At the r2SCAN level, La6Au5Ge [Immm] shows a plasma energy ħω_p of 2.93 eV, a √⟨v_F²⟩ of 3.39 ×10⁵ m/s, an interconnect figure of merit ρλ of 22.4 ×10⁻¹⁶ Ω m², a minimum unscreened plasma frequency of 2.85 eV, a maximum plasma energy ħω_p of 3.05 eV and a best-axis ρλ of 20.7 ×10⁻¹⁶ Ω m². At the r2SCAN level, La2IrPd3Ga4 [P-4m2] shows a plasma energy ħω_p of 4.21 eV, a √⟨v_F²⟩ of 4.53 ×10⁵ m/s, an interconnect figure of merit ρλ of 13.4 ×10⁻¹⁶ Ω m², a minimum unscreened plasma frequency of 2.76 eV, a maximum plasma energy ħω_p of 4.77 eV and a best-axis ρλ of 10.4 ×10⁻¹⁶ Ω m². At the r2SCAN level, WCrB2 [Amm2] shows a plasma energy ħω_p of 3.57 eV, a √⟨v_F²⟩ of 2.99 ×10⁵ m/s, an interconnect figure of merit ρλ of 12.8 ×10⁻¹⁶ Ω m², a minimum unscreened plasma frequency of 3.28 eV, a maximum plasma energy ħω_p of 3.80 eV and a best-axis ρλ of 11.3 ×10⁻¹⁶ Ω m². At the r2SCAN level, Y2Pd5Ge2 [P4/mmm] shows a plasma energy ħω_p of 3.39 eV, a √⟨v_F²⟩ of 4.99 ×10⁵ m/s, an interconnect figure of merit ρλ of 23.0 ×10⁻¹⁶ Ω m², a minimum unscreened plasma frequency of 3.21 eV, a maximum plasma energy ħω_p of 3.48 eV and a best-axis ρλ of 20.9 ×10⁻¹⁶ Ω m². According to r2SCAN, Co2Ni5Pd4 [C2/m] has a plasma energy ħω_p of 5.49 eV, a √⟨v_F²⟩ of 3.93 ×10⁵ m/s, an interconnect figure of merit ρλ of 9.03 ×10⁻¹⁶ Ω m², a minimum unscreened plasma frequency of 5.19 eV, a maximum plasma energy ħω_p of 5.71 eV and a best-axis ρλ of 8.05 ×10⁻¹⁶ Ω m². According to r2SCAN, NiCu5Al6 [Cmmm] has a plasma energy ħω_p of 5.77 eV, a √⟨v_F²⟩ of 9.00 ×10⁵ m/s, an interconnect figure of merit ρλ of 14.6 ×10⁻¹⁶ Ω m², a minimum unscreened plasma frequency of 5.67 eV, a maximum plasma energy ħω_p of 5.86 eV and a best-axis ρλ of 14.2 ×10⁻¹⁶ Ω m². At the r2SCAN level, W5Al [Cmmm] shows a plasma energy ħω_p of 3.95 eV, a √⟨v_F²⟩ of 4.80 ×10⁵ m/s, an interconnect figure of merit ρλ of 16.1 ×10⁻¹⁶ Ω m², a minimum unscreened plasma frequency of 3.16 eV, a maximum plasma energy ħω_p of 4.46 eV and a best-axis ρλ of 12.9 ×10⁻¹⁶ Ω m². At the r2SCAN level, In12Sn3Sb [P4/mmm] shows a plasma energy ħω_p of 7.76 eV, a √⟨v_F²⟩ of 11.6 ×10⁵ m/s, an interconnect figure of merit ρλ of 9.97 ×10⁻¹⁶ Ω m², a minimum unscreened plasma frequency of 6.21 eV, a maximum plasma energy ħω_p of 8.43 eV and a best-axis ρλ of 8.60 ×10⁻¹⁶ Ω m².